Compound & Symmetry & Case & Method & Result \\
\hline
A15 Ta3Au & Pm-3n & +2.4% uniaxial strain along [110] & r2SCAN & density 17.22 g/cm³; mean distance to the nearest neighbour 2.686 Å; shortest distance from Ta to its first shell of neighbours 2.601 Å; longest distance from Ta to its first shell of neighbours 3.272 Å; mean transverse strain -0.890 % \\
NbMo$_2$Te$_5$I & No. 59 & - & r2SCAN & density 6.98 g/cm³; energy above competing phases 31 meV/atom; cohesive energy 3.75 eV/atom \\
La$_2$AgO$_4$ & No. 139 & - & HSE06 & density 7.03 g/cm³; energy above competing phases 57 meV/atom \\
Nb$_6$Mo$_3$Ru & No. 11 & - & r2SCAN+rVV10 & density 9.47 g/cm³; energy above competing phases 7 meV/atom; cohesive energy 6.71 eV/atom; states at Fermi level 0.60 per eV per atom \\
ScAlCl6 & C2 & - & HSE06+D3 & density 2.354 g/cm³; mean distance to the nearest neighbour 2.346 Å; lattice constant a 6.197 Å; lattice constant b 10.73 Å; lattice constant c 6.376 Å; β of the conventional cell 108.7 ° \\
LiNaAl$_2$S$_4$ & No. 82 & - & r2SCAN & density 2.059 g/cm³; mean distance to the nearest neighbour 2.345 Å; lattice constant a 5.949 Å; lattice constant c 9.669 Å; mean distance from the Na site to its 4 nearest neighbours 2.695 Å \\
K$_2$La$_8$O$_8$Te$_5$ & No. 139 & - & r2SCAN & density 5.91 g/cm³; energy above competing phases 39 meV/atom; cohesive energy 5.92 eV/atom \\
LiCuZnMn3O8 & P213 & - & r2SCAN+U & density 5.14 g/cm³; energy above competing phases -1 meV/atom \\